Calculated properties

Formula & Symmetry & System & Method & Remark & Result \\
\hline
Th6Mn23-type Fe$_{23}$Lu$_6$ & - & - & r2SCAN & - & total magnetic moment per atom 1.9 Bohr magnetons per atom \\
GeV$_2$C$_2$Sn & P3m1 & in the GeSi$_2$C$_2$Sn lattice & r2SCAN & doubtful: the cells may be in different spin or electronic states, so their differences needn't come from the stated change & N(E) within ~0.2 eV of E$_F$ 0.678 states/eV per atom \\
Cu$_{12}$Pd$_3$Rh & P4/mmm & - & r2SCAN & - & ε′(633 nm) -9.7; ε$_2$ at 633 nm 18 \\
TiRhPdIn & I-4m2 & - & r2SCAN & - & interband ε$_2$ at 0.5 eV 49; interband ε$_2$ at 0.75 eV 36; interband ε$_2$ at 1 eV 31; interband ε$_2$ at 1.25 eV 27; interband ε$_2$ at 1.5 eV 24; interband ε$_2$ at 2 eV 24 \\
V$_2$CaO$_6$ & C2/m & ε$_{biax}$ = -1.5% in the (001) plane & PBEsol & doubtful: two programs disagree under PBEsol & V/N 15 Å³ per atom \\
PuURb$_2$O$_6$ & Fm-3m & - & r2SCAN shifted to the HSE06 gap & - & direct absorption onset at α = 10 μm⁻¹ 3.82 eV; absorption coefficient at 589 nm from direct transitions 0.00 per μm; ideal solar conversion efficiency of a 0.5 micron thick PV cell without phonon-assisted absorption 1.7 % \\
C$_6$H$_6$CdN$_{10}$O$_2$S & P-1 & - & r2SCAN+rVV10 & - & linear pressure coefficient of E$_g$ 42.5 meV/GPa; calculated volumetric deformation potential of the energy gap -0.65 eV; calculated slope of the minimum direct gap vs. ln(V/V$_0$) -0.55 eV; bulk modulus −V(∂P/∂V) 15.4 GPa \\
Ba2SrCdS4 & P2/m & - & PBEsol & - & calculated band gap 1.8 eV \\
rhombohedral LiNbO$_3$(11-20)/monoclinic Zn$_2$V$_2$O$_7$(111) interface & - & - & r2SCAN+rVV10 & - & W$_{sep}$ 1.48 J m⁻²; shortest interatomic distance across the interface 1.97 Å; potential step due to the interface dipole -0.03 eV \\
MoSrAsO$_6$(2-1-12) surface & P312 & outermost layer O, subsurface O, O and SrMoAs, from the bulk band edges & r2SCAN+U & - & E$_{vac}$ − E$_{CBM}$ 4.1 eV \\
Ba$_2$GeS$_4$ & P2$_1$/m & electron carriers & HSE06 with spin–orbit coupling & - & thermopower S with 1e+18 carriers/cm³ at 600 K -624 μV K⁻¹; thermopower S with 1e+19 carriers/cm³ at 600 K -426 μV K⁻¹; thermopower S with 1e+20 carriers/cm³ at 600 K -232 μV K⁻¹; thermopower S with 1e+21 carriers/cm³ at 600 K -76 μV K⁻¹ \\
Fm-3m Au(111) on Pm-3m K3OI(100) & - & - & r2SCAN+rVV10 with HSE06 band edges & this method failed a lab check: a barrier's change between two metals on one substrate & n-type SBH 1.18 eV; p-type SBH 1.18 eV \\
SmCe$_3$Rb$_4$S$_8$ & R-3m & - & r2SCAN+rVV10 & - & effective mass of electrons 1.10 m0 \\
CrNaAsO & Pmma & - & r2SCAN & - & interband ε$_2$ at 3 eV 9.9; interband ε$_2$ at 5 eV 5.5 \\
PaSrK$_2$Te$_4$ & P2/m & - & r2SCAN+rVV10 & - & formation enthalpy -1.4 eV atom⁻¹ \\
Pu$_2$SrK$_3$O$_9$ & Cm & - & r2SCAN+U & - & per-atom electron population of the occupied K(3p) states 6.0; mean energy of the filled potassium 3p states measured from the valence band edge -12.53 eV; per-atom electron population of the occupied Pu(6d) states 1.6; mean energy of the filled plutonium 6d states measured from the valence band edge -3.67 eV; per-atom electron population of the occupied Pu(5f) states 4.7; mean energy of the filled plutonium 5f states measured from the valence band edge -2.42 eV \\
Ga$_4$Pd$_2$Sc & R-3m & uniaxial ε_[11-20] = +2%, ε$_⊥$ = 0 & r2SCAN & - & mean nearest-neighbor separation 2.595 Å; minimum distance from Ga to its nearest neighbors 2.555 Å; maximum first-shell bond length around gallium 3.014 Å \\
hcp Ru & P63/mmc & at 600 K & r2SCAN & - & heat-carrier mean free path (median) 27 nm; thermal-conductivity-weighted median phonon group velocity 2.6 km s⁻¹; median relaxation time of heat-carrying phonons 9.2 ps \\
Zn$_3$CdS$_3$Se & R3m & - & r2SCAN & - & V/N 18 Å³ per atom \\
RbCuPtCl6 & P312 & - & r2SCAN+rVV10 & - & calculated band gap 0.4 eV \\
PdBa$_2$H$_4$ & Pnma & - & G0W0@r2SCAN, before the exciton & - & calculated fundamental gap from G0W0 without electron–hole interaction 2.56 eV \\
Co$_2$Ca$_2$BSi & Immm & ε$_{biax}$ = -1% in the (100) plane & PET-OMAD-S (machine-learned potential) & - & lowest optical-branch frequency at the BZ center (negative for an imaginary mode) 82.49 cm^-1 \\
Hf$_3$O$_3$N$_2$ & Cmcm & temperature: 300 K & r2SCAN & - & single-grain lattice thermal conductivity κ$_l$ (a axis, 100 nm grain) 8.8 W/mK; lattice contribution to the thermal conductivity along b within one grain of size 100 nm 5.3 W/mK; lattice thermal conductivity κ$_L$ of an individual 100 nm crystallite along the c axis 9.2 W/mK \\
CrS$_2$ & R3m & temperature: 600 K & r2SCAN+rVV10 & - & frequency at 50% cumulative lattice thermal conductivity 106 cm^-1; frequency at 90% cumulative lattice thermal conductivity 192 cm^-1 \\
Zn5S2SeTe2 & Cm & neutral Te vacancy (site 2 of 2), 30-atom cell, from the pure elements & r2SCAN+SOC & doubtful: it includes the strain energy of another functional's geometry & E$_f$ 3.1 eV \\
Ti$_3$Ge(1 0 1) surface & I-4 & - & r2SCAN & - & E$_{surf}$ 1.9 J m⁻² \\
TeO2 & C2 & - & r2SCAN & - & hole effective mass along [001] 0.80 m0; m$_h$* (⊥ bc plane) 2.1 m0; m$_h$* along b 9.0 m0 \\
Sr$_3$C$_3$H$_2$ & Cmcm & - & r2SCAN & - & energy above the convex hull 0.0 meV per atom; E$_{coh}$ 4.47 eV atom⁻¹; mass density 3.40 g/cm3 \\
Fe(H2PO4)2·2H2O & P21/c & - & r2SCAN+U+rVV10 & - & total magnetic moment per atom 0.0 Bohr magnetons per atom \\
AlCuNa$_2$As$_2$ & Ibam & - & r2SCAN & - & V/N 20 Å³ per atom \\
SrIrPdGaSn & P4/nmm & - & r2SCAN & - & PDOS(E$_F$) of tin 5p orbitals per eV per atom of Sn 0.28 \\
Ni2In3 & P-3m1 & - & r2SCAN & - & phonon cutoff energy 28 meV \\